{"formula": "YAl2Si2", "sg": "P-3m1", "xc": "r2SCAN meta-GGA", "phonon-limited resistivity at 300 K along the best direction in r2SCAN [μΩ cm]": 10.46, "ratio of the highest to the lowest resistivity by direction in r2SCAN": 10.92, "phonon-limited resistivity at 77 K by Ziman's formula in r2SCAN [μΩ cm]": 1.89, "rise of the phonon-limited resistivity with temperature at 300 K in r2SCAN [% per K]": 0.390, "Drude lifetime of the electrons at 300 K in r2SCAN [fs]": 14.6, "plasma energy in r2SCAN [eV]": 4.73}
{"formula": "CaIrAs", "sg": "P213", "xc": "r2SCAN meta-GGA", "phonon-limited resistivity at 300 K along the best direction in r2SCAN [μΩ cm]": 43.48, "ratio of the highest to the lowest resistivity by direction in r2SCAN": 1.00, "phonon-limited resistivity at 77 K by Ziman's formula in r2SCAN [μΩ cm]": 8.19, "rise of the phonon-limited resistivity with temperature at 300 K in r2SCAN [% per K]": 0.354, "Drude lifetime of the electrons at 300 K in r2SCAN [fs]": 15.8, "plasma energy in r2SCAN [eV]": 2.67}